Calculated properties

## intermetallic Zr$_{2}$FeIn (P4/mmm)
PET-OMat-S (machine-learned potential) results
unit cell volume (4 atoms): 77.68 Å³

## MgTa2Zr (P4mm)
r2SCAN results
unit cell volume (Z = 1): 79.57 Å³
volume per atom: 19.89 Å³

## Ag3TaO4 (P4122)
r2SCANh results
unit cell volume (Z = 4): 448.0 Å³

## PbTiO$_{3}$ (lead titanate) (Amm2)
PBE results
unit cell volume: 130.1 Å³
number of formula units Z: 2

## Ge$_{2}$Rh$_{5}$Si (Pmc2$_{1}$)
HSE06 results
unit cell volume (Z = 2): 219.1 Å³
volume per atom: 13.69 Å³

## aluminum gallium tungsten oxide (Al$_{3}$Ga$_{3}$WO$_{12}$) (R3)
PBE results
unit cell volume (hexagonal axes, 57 atoms): 559.3 Å³

## lithium silver ruthenium oxide (LiAg$_{3}$Ru$_{2}$O$_{6}$) (C2/m)
PBE results
unit cell volume (Z = 2): 304.6 Å³

## Al$_{15}$AsCu$_{16}$S$_{16}$Se$_{16}$ (C2)
r2SCANh results
unit cell volume: 2570 Å³
number of formula units Z: 2